DFT-r2SCAN run on MgZnO2 in Pmc21, neutral Mg vacancy, Mg-rich finished: formation energy = 8.99 eV